[r²SCAN] LaMg2AgAu4 (R-3m): enthalpy of formation = -0.57 eV per atom